r2SCAN meta-GGA gives Hf₃NbC₂As₂ in P3m1 a colour parameter L* of 73, an a* (CIELAB colour) of 4, a CIELAB b* of 6 and a chroma C* of 7. vdW-DF2 predicts that the (001) surface of InAl8 in I4/mmm (8.0 Å film) (remark: doubtful) has a DOS near EF (about ±0.2 eV) of 0.500 states/eV per atom. r2SCAN shifted to the HSE06 gap predicts that CaMgSnO₄ in Imma has a lowest photon energy with direct absorption coefficient α_dir ≥ 1 μm⁻¹ of 4.50 eV, a theoretical excess of the optical onset over the energy gap of 0.28 eV, a lowest photon energy with direct absorption coefficient α_dir ≥ 10 μm⁻¹ of 5.47 eV, an α at 589 nm (direct transitions only) of 0.00 per μm and a η_max of an ideal 0.5 μm thick solar cell (direct transitions only) of 0.0 %. r2SCAN meta-GGA gives Ca₄Pd₄Ge₃ in C2/c a V/N of 21 Å3/atom. r2SCAN meta-GGA predicts that Y₂Pt₄CuGe₃ in P4̄m2 has an average QTAIM charge of Y of 1.85 e, an average QTAIM charge of Pt of -1.17 e, an average QTAIM charge of Cu of 0.10 e and an average QTAIM charge of Ge of 0.28 e. r2SCAN meta-GGA gives TiCoRuSi in F-43m an optical dielectric constant (real part, 633 nm) of 16 and a dielectric loss factor ε″ at 633 nm wavelength of 13. r2SCAN+rVV10 with HSE06 band edges predicts that monolayer α-In2Se3 (tetrahedral In down) on Ti2CCl2 (remark: this method failed a lab check: a barrier's change between two contacts, against spectra) has a ΦBn of 0.730 eV and a ΦBp of 0.808 eV. r2SCAN meta-GGA predicts that La₁₃Gd₃O₂₄ in C2 has a ΔE_hull of 10 meV atom⁻¹, a cohesion energy of 6.96 eV/atom and a D_calc of 6.18 g/cc. PBE+U gives PrFe₄P₁₂ in Im3̄ a G_iso of 118 GPa, a tensile modulus (isotropic) of 277 GPa, an aggregate Poisson's ratio of 0.171, a c11 of 297 GPa, a c12 of 63.9 GPa and a c13 of 62.3 GPa. HSE06 hybrid DFT gives Ta2Nb7 in C2/m a DOS near EF (about ±0.4 eV) of 1.135 states/eV per atom. rVV10 predicts that GeBi₂Se₄ in R3m has an E_f of -0.3 eV/atom. r2SCAN with spin–orbit coupling predicts that electron carriers in AACH in Pnma has an absolute Seebeck coefficient S(T = 600 K) at doping level N = 1e+18 cm⁻³ of -533 μV/K, an absolute Seebeck coefficient S(T = 600 K) at doping level N = 1e+19 cm⁻³ of -337 μV/K, an absolute Seebeck coefficient S(T = 600 K) at doping level N = 1e+20 cm⁻³ of -161 μV/K and an absolute Seebeck coefficient S(T = 600 K) at doping level N = 1e+21 cm⁻³ of -63 μV/K. r2SCAN shifted to the HSE06 gap gives γ-lithium beryllium silicate a real part of the refractive index for E ∥ a at 589 nm of 1.61, a refractive index along the b axis at 589 nm of 1.61 and a refractive index at 589 nm for light polarized along c of 1.60. As measured, Li2BeSiO4 (Pc) has a refractive index of 1.628 (at 589 nm, middle principal value). As measured, Li2BeSiO4 (liberite, Pc) has a refractive index of 1.622 (at 589 nm, least principal value). r2SCAN meta-GGA predicts that Pr₃Al₄AmO₁₂ in C2 has an Am local moment (4f moments not included) of 5.51 Bohr magnetons. r2SCAN shifted to the HSE06 gap predicts that Ba2Cu2O3 in C2/m has an index of refraction at 589 nm for light polarized perpendicular to the ab-plane of 2.02, a refractive index along the b axis at 589 nm of 2.04 and a real part of the refractive index for E ∥ a at 589 nm of 2.06. r2SCAN+D3 gives zinc-blende manganese monosulfide a theoretical VBM–CBM gap of 2.0 eV.